r2SCAN gives CaCrFeP$_{2}$ (space group I$\bar{4}$m2) a unit cell volume of 164.8 Å³, a number of formula units Z of 2 and a volume per atom of 16.48 Å³.

HSE06 predicts that Cd$_{2}$GeSiN$_{4}$ (space group Pc) has a unit cell volume of 198.6 Å³, a number of atoms in the cell of 16 and a volume per atom of 12.41 Å³.

r2SCAN+U gives K3FeO4 (space group I-42m) a unit cell volume of 298.7 Å³ and a number of atoms in the cell of 16.

rVV10 predicts that GaInAsSb (space group P3m1) has a unit cell volume of 365.4 Å³ and a number of formula units Z of 3.

r2SCAN predicts that SiGe$_{7}$ (space group P$\bar{4}$3m) has a unit cell volume of 179.5 Å³ and a number of formula units Z of 1.

MACE-MPA-0 (machine-learned potential) gives NaAsTi2O6 (space group C2/m) a unit cell volume (Z = 2) of 284.6 Å³ and a volume per atom of 14.23 Å³.

r2SCAN gives SrAu$_{2}$Si$_{2}$ (space group I4/mmm) a unit cell volume (10 atoms) of 198.4 Å³.

r2SCAN predicts that Sb$_{3}$AsTe$_{3}$ (space group R3m) has a unit cell volume (hexagonal axes, Z = 3) of 660.0 Å³.

PBEsol gives BaInSb (space group P3m1) a unit cell volume of 104.7 Å³ and a number of formula units Z of 1.

HSE06 gives NbPtCu2 (space group P4/mmm) a unit cell volume (Z = 1) of 58.30 Å³.

SevenNet-l3i5 (machine-learned potential) gives ZrTa$_{2}$SiC$_{4}$ (space group R3m) a unit cell volume (hexagonal axes, Z = 3) of 268.7 Å³.

r2SCAN predicts that Ti$_{4}$PN$_{2}$ (space group Cmcm) has a unit cell volume of 330.7 Å³ and a number of atoms in the cell of 28.